Computed values

We ran PBEsol with spin–orbit coupling on Ta5Sb4 [I4/m] and found that its Tc (μ* = 0.10) is 0.00 K and its Tc (μ* = 0.16) is 0.00 K.